Simulation summary

formula  symmetry  functional  effective hole mass parallel to a [m0]  b-axis hole mass mh,b [m0]  mh* (∥ c) [m0]
CuSmBaSe₂S  Cmcm, orthorhombic  r2SCAN+rVV10  0.46  1.1  1.6